Crystal & Space group & Functional & Result \\
\hline
Ca3CoNi8 & R-3m & r2SCAN & unit-cell volume (hexagonal axes, Z = 3) 514.8 Å³ \\
B2 TiPt & Pm-3m & r2SCAN & unit-cell volume 31.69 Å³; number of formula units Z 1 \\
Ti$_2$InB$_2$ & Cmmm & r2SCAN & unit-cell volume 126.2 Å³; number of atoms in the cell 10; volume per atom 12.62 Å³ \\
GdBiO$_4$ & P2$_1$/c & SevenNet-l3i5 (machine-learned potential) & unit-cell volume 343.8 Å³; number of formula units Z 4; volume per atom 14.33 Å³ \\
Al$_4$PAs$_3$ & Pmm2 & GFN1-xTB (tight binding) & unit-cell volume 172.4 Å³; number of formula units Z 1 \\
Na$_2$Y$_2$SnTe$_5$ & R3m & r2SCAN & unit-cell volume (hexagonal axes) 967.2 Å³; number of atoms in the cell 30 \\
cubic barium zirconium oxide & - & r²SCAN+rVV10 & unit-cell volume 73.80 Å³; number of formula units Z 1; volume per atom 14.76 Å³ \\
tetragonal scheelite bismuth vanadium tetraoxide & I4$_1$/a & r2SCAN & unit-cell volume (Z = 4) 305.0 Å³; volume per atom 12.71 Å³ \\
PdNi$_2$ZnCd$_2$ & I4mm & SevenNet-0 (machine-learned potential) & unit-cell volume 359.7 Å³; number of atoms in the cell 24 \\
ScAuAg & P4/mmm & PBEsol & unit-cell volume (Z = 2) 107.3 Å³ \\
AuAlSe2 & R-3m & PBEsol & unit-cell volume (hexagonal axes) 270.7 Å³; number of atoms in the cell 12; volume per atom 22.56 Å³ \\
V$_2$Ru$_5$Ir & Amm2 & r2SCAN & unit-cell volume (Z = 2) 215.8 Å³; volume per atom 13.49 Å³ \\